How well do first-principles methods describe cinnabar (HgS) (P3221)?

### Entropy at 300 K
| source | value | notes |
|---|---|---|
| r²SCAN | 86.44 J/(K mol HgS) | calculated |
| PET-OMAD-S (machine-learned potential) | 86.32 J/(K mol HgS) | calculated |
| GGA-PBEsol | 86.4 J/(K mol HgS) | calculated |
| lab | 82.4 J/(mol K) | standard entropy, 298 K, red form |

### Band gap
| source | value | notes |
|---|---|---|
| HSE | 2.21 eV | calculated |
| GW (G₀W₀@LDA) | 1.88 eV | calculated |
| optB86b-vdW | 1.04 eV | calculated |
| GGA-PBE | 1.28 eV | calculated |
| DFT-LDA | 1.09 eV | calculated |
| GW (G₀W₀@HSE06) | 2.63 eV | calculated |
| MS0 | 2.07 eV | calculated |
| r2SCAN+D4+SOC | 1.86 eV | calculated |
| GW (G₀W₀@r2SCAN) | 2.36 eV | calculated |
| GGA-PBEsol | 1.09 eV | calculated |
| GW (G₀W₀@PBE) | 1.98 eV | calculated |
| PBE+D3 | 1.22 eV | calculated |
| M08-SO | 4.26 eV | calculated |
| r²SCAN | 1.70 eV | calculated |
| lab | 2.03 eV | α, direct |

### C33
| source | value | notes |
|---|---|---|
| PET-OMat-S (machine-learned potential) | 28.73 GPa | calculated |
| PET-MAD-S 1.6+D3(BJ) (machine-learned potential) | 53.74 GPa | calculated |
| DFT-LDA | 72.23 GPa | calculated |
| PET-OMAD-S (machine-learned potential) | 51.77 GPa | calculated |
| rev-vdW-DF2 | 49.05 GPa | calculated |
| PBE+D3(BJ) | 47.74 GPa | calculated |
| GGA-PBEsol | 51.35 GPa | calculated |
| r2SCAN+D3(BJ) | 49.45 GPa | calculated |
| vdW-DF3-opt1 | 51.75 GPa | calculated |
| vdW-DF-cx | 84.42 GPa | calculated |
| r²SCAN | 42.09 GPa | calculated |
| r2SCAN+rVV10 and r2SCAN | 51.7 GPa | calculated |
| r2SCAN+rVV10 | 50.59 GPa | calculated |
| lab | 50.92 GPa | cinnabar, single crystal |